Calculated properties

BEEF-vdW run on triclinic strontium tellurite (SrTeO3) (P1) finished: calculated density = 4.71 g/cc [measured: SrTeO3 (phase not stated): density = 4.82 g/cm³]
PBEsol run on monoclinic CsTlAl2O4 (C2) finished: computed min. direct gap = 2.60 eV